Calculated properties

BeSnAsP (Cc), (010) surface by r2SCAN → surface energy 0.9 J/m²
ThP7 (P212121), (001) facet, outermost layer P, subsurface P and P by r2SCAN → surface energy 0.7 J/m²
YCuSe2 (P21/c), (011) surface by r2SCAN → surface energy 0.5 J/m²
SnAg2La (P63/mmc), (11-20) facet, slab thickness = 11.9 Å by r2SCAN+SOC (remark: doubtful: it includes the strain energy of another functional's geometry) → surface energy 0.9 J/m²